| compound | space group | case | method | defect formation enthalpy ΔHf [eV] |
|---|---|---|---|---|
| InHS | P1̄ | neutral Li in an interstitial position, 24-atom supercell, elemental reference states | rVV10 | -0.9 |